DFT results

Compound; Symmetry; System; Theory; Remark; Result; measured
6H-SiC; P63mc; +0.8% biaxial strain in the (0001) plane; DFT-r2SCAN; -; "frequency of the lowest Γ-point optical mode (negative values denote imaginary frequencies) 147.3 1/cm; Tr(κ_L)/3 at 300 K 318.4 W/(m·K); lattice contribution to the thermal conductivity normal to the c axis at 300 K 360.2 W/(m·K); κ_L,c(300 K) 234.7 W/(m·K); mean phonon thermal conductivity κ_ph at 300 K, excluding phonon-isotope scattering 356.0 W/(m·K)"; unstrained SiC (6H, P63mc): thermal conductivity = 4.9 W/(cm K) (300 K), thermal conductivity = 4.9 W/(cm K), or 490 W/(m K) (in the basal plane, 298 K), thermal conductivity = 273 W/(m K) (single crystal, along c, 300 K, semi-insulating)
CrMn2Pd; Fm-3m; -; DFT-PBEsol; doubtful; frequency of the lowest Γ-point optical mode (negative values denote imaginary frequencies) 183.0 1/cm; -
B1 strontium oxide; -; -1.6% biaxial strain in the (001) plane; DFT-r2SCAN; -; "frequency of the lowest Γ-point optical mode (negative values denote imaginary frequencies) 185.0 1/cm; mean electronic dielectric constant ε_∞ 3.528; isotropically averaged refractive index n(λ → ∞) 1.878; birefringence (n_e − n_o) -0.005"; unstrained SrO (Fm-3m): electronic permittivity = 3.31 (square of refractive index), refractive index = 1.87 (average index)
cubic F6 In2 Mg1 Zn1; #225; -; PET-MAD-S 1.6 (machine-learned potential); -; frequency of the lowest Γ-point optical mode (negative values denote imaginary frequencies) 54.95 1/cm; -
CIN; R3m; at 1 GPa; rVV10; -; frequency of the lowest Γ-point optical mode (negative values denote imaginary frequencies) 155.3 1/cm; -
palmierite-type strontium orthovanadate; -; -1.5% biaxial strain in the (10-10) plane; DFT-PBEsol; -; "frequency of the lowest Γ-point optical mode (negative values denote imaginary frequencies) -78.56 1/cm; mean electronic dielectric constant ε_∞ 3.941; isotropically averaged refractive index n(λ → ∞) 1.985"; -
orthorhombic Cd2 Pb1 S2 Se1; #36; -; DFT-HSE06; -; frequency of the lowest Γ-point optical mode (negative values denote imaginary frequencies) 38.59 1/cm; -
tetragonal C2 Hf3 N1; #139; -; SevenNet-l3i5 (machine-learned potential); -; frequency of the lowest Γ-point optical mode (negative values denote imaginary frequencies) 111.6 1/cm; -
cubic C1 Cd1 Sc3; #221; -; DFT-HSE06; -; frequency of the lowest Γ-point optical mode (negative values denote imaginary frequencies) 127.7 1/cm; -
Ba3Zn2P4; C2/m; -; DFT-PBEsol; -; frequency of the lowest Γ-point optical mode (negative values denote imaginary frequencies) 56.05 1/cm; -
tetragonal Cu2 Hf1 La1; #123; on the lattice of LaHfRh2; DFT-PBEsol; -; frequency of the lowest Γ-point optical mode (negative values denote imaginary frequencies) 66.25 1/cm; -
tetragonal Al1 Fe2 Ga1 Rh2 Ti2; #115; -; DFT-PBEsol; -; frequency of the lowest Γ-point optical mode (negative values denote imaginary frequencies) 148.8 1/cm; -
orthorhombic Al2 As1 P1; #26; -; DFT-PBEsol; -; "frequency of the lowest Γ-point optical mode (negative values denote imaginary frequencies) 70.12 1/cm; Tr(κ_L)/3 at 300 K 37.29 W/(m·K); mean phonon thermal conductivity κ_ph at 300 K, excluding phonon-isotope scattering 37.29 W/(m·K)"; -
monoclinic Ca2 La1 O6 Ta1; #12; -; r²SCAN+D3(BJ)-ATM; -; "frequency of the lowest Γ-point optical mode (negative values denote imaginary frequencies) -45.62 1/cm; mean electronic dielectric constant ε_∞ 4.121; isotropically averaged refractive index n(λ → ∞) 2.030"; -
tetragonal Cl1 In1 O3 Sr2; #129; -; r²SCAN+D3(BJ); -; "frequency of the lowest Γ-point optical mode (negative values denote imaginary frequencies) -52.18 1/cm; mean electronic dielectric constant ε_∞ 3.571; isotropically averaged refractive index n(λ → ∞) 1.890; birefringence (n_e − n_o) -0.003"; -
trigonal Be1 Mg2 P2; #156; -; PET-OMAD-S (machine-learned potential); -; frequency of the lowest Γ-point optical mode (negative values denote imaginary frequencies) 102.3 1/cm; -
trigonal Ag2 Ca3 P4 Zn2; #164; -; DFT-r2SCAN; -; frequency of the lowest Γ-point optical mode (negative values denote imaginary frequencies) 57.16 1/cm; -
In5GaP5As; P3m1; -2% biaxial strain in the (11-20) plane; PET-OMat-S (machine-learned potential); -; frequency of the lowest Γ-point optical mode (negative values denote imaginary frequencies) 30.88 1/cm; -
monoclinic Ge7 Si1; #8; +4.5% shear strain between [100] and [010]; Tersoff (force field); -; frequency of the lowest Γ-point optical mode (negative values denote imaginary frequencies) 109.5 1/cm; -
rhombohedral Al1 Ge1 Se1; #166; -; rev-vdW-DF2; -; frequency of the lowest Γ-point optical mode (negative values denote imaginary frequencies) 42.81 1/cm; -
orthorhombic Al9 Ta1 Ti2; #69; -; EAM (force field); doubtful: it relaxed to a cell whose proportions differ from the given one's by over 8%; frequency of the lowest Γ-point optical mode (negative values denote imaginary frequencies) -33.03 1/cm; -
orthorhombic Cs1 F4 Na1 Rb2; #44; -; r²SCAN+D3(BJ); -; "frequency of the lowest Γ-point optical mode (negative values denote imaginary frequencies) 21.14 1/cm; mean electronic dielectric constant ε_∞ 2.091; isotropically averaged refractive index n(λ → ∞) 1.446"; -
tetragonal Pt3 W2; #139; on the lattice of Cr2Pt3; DFT-PBEsol; -; frequency of the lowest Γ-point optical mode (negative values denote imaginary frequencies) 93.17 1/cm; -
rhombohedral zinc sulfide; #160; on the lattice of ZnSe; DFT-r2SCAN; -; "frequency of the lowest Γ-point optical mode (negative values denote imaginary frequencies) 59.31 1/cm; mean electronic dielectric constant ε_∞ 5.486; isotropically averaged refractive index n(λ → ∞) 2.342; birefringence (n_e − n_o) 0.010"; "unstrained ZnS (cubic): refractive index = 2.368 (wavelength not clearly stated); unstrained ZnS (phase not stated): electronic permittivity = 5.2 (optical dielectric constant); unstrained ZnS (wurtzite, P63mc): size of the birefringence = 0.02"